Simulation summary

DFT (r2SCAN) run on rhombohedral Sn6Ge (space group R-3) finished: net magnetization = 0.0 Bohr magnetons per atom
DFT (r2SCAN) run on KYW2O8 (space group C2/c) finished: C11 = 135 GPa, C12 = 62.1 GPa, C13 = 77.0 GPa, C22 = 177 GPa, C23 = 90.6 GPa, C33 = 172 GPa